Simulation summary

Task: estimate the DFT-r2SCAN result for orthorhombic NiPd3Sb2 (Cmc21, no. 36).
Answer: unit cell volume (24 atoms) 403.9 Å³

Task: estimate the r²SCAN+rVV10 result for tetragonal La4Ge2AsCl (I4/mmm, no. 139).
Answer: conventional cell volume 463.4 Å³, number of formula units Z 2 and volume per atom 28.96 Å³

Task: estimate the DFT-r2SCAN result for Rh4Si5 (P21/m).
Answer: volume of the conventional unit cell (18 atoms) 254.5 Å³

Task: estimate the DFT (LDA) result for alpha-PbO (P4/nmm, no. 129).
Answer: unit-cell volume 75.29 Å³ and number of formula units Z 2